First-principles data

CSb3 (space group C2/m); r2SCAN+rVV10; calculated density: 5.95 g/cm3; ΔE vs. competing phases: 666 meV/atom; cohesive energy (E$_{coh}$): 3.36 eV per atom; D(E$_{F}$): 0.33 per eV per atom
W$_{3}$IrC$_{2}$ (space group P$\bar{6}$m2); DFT (r2SCAN); calculated density: 17.72 g/cm3; cohesive energy (E$_{coh}$): 7.88 eV per atom; D(E$_{F}$): 0.244 per eV per atom